DFT results

compound	space group	theory	remark	result
KBaLaI6	P-31c, #163	r2SCAN meta-GGA	-	cell volume (Z = 2) 921.1 Å³
MgCdSTe	Pmc21, #26	SevenNet-0 (machine-learned potential)	-	cell volume 235.7 Å³; number of formula units Z 2
3R-WS2	R3m, #160	GFN1-xTB (tight binding)	doubtful: it relaxed to a cell whose proportions differ from the given one's by over 8%	cell volume (hexagonal axes) 152.5 Å³; number of atoms in the cell 9
Lu3Ru2Ge3	Cmcm, #63	r2SCAN meta-GGA	-	cell volume (32 atoms) 606.1 Å³; volume per atom 18.94 Å³
YAuAl4Ge2	R-3m, #166	r2SCAN meta-GGA	-	cell volume (hexagonal axes, Z = 3) 474.5 Å³; volume per atom 19.77 Å³
SbBPAs	R3m, #160	DFT-LDA	-	cell volume (hexagonal axes, 12 atoms) 213.9 Å³
Y2O3	R-3c	r2SCAN meta-GGA	-	cell volume (hexagonal axes, 30 atoms) 436.8 Å³
InGaTe2	P4/mmm, #123	PW91	-	cell volume (4 atoms) 116.5 Å³
M-type hexaferrite BaFe12O19	-	r2SCAN+U	-	cell volume 702.1 Å³; number of atoms in the cell 64
Sc3As2Se	C2/c	GGA-PBEsol	-	cell volume (24 atoms) 475.7 Å³; volume per atom 19.82 Å³
Cd5Se2Te3	Immm, #71	PET-OMat-S (machine-learned potential)	-	cell volume 536.0 Å³; number of formula units Z 2
GeSi7	Pmm2	GFN1-xTB (tight binding)	-	cell volume (8 atoms) 178.2 Å³; volume per atom 22.27 Å³